Calculated properties

TiPt6In (space group Fm-3m) / derived from ABINIT (r2SCAN) and from the RPA on formation and cohesion (on r2SCAN's orbitals) / absolute difference between the RPA and DFT formation energies 0.01 eV atom⁻¹
orthorhombic platinum silicide / derived from our DFT code (r2SCAN) and from the RPA on formation and cohesion (on r2SCAN's orbitals) / absolute difference between the RPA and DFT formation energies 0.07 eV atom⁻¹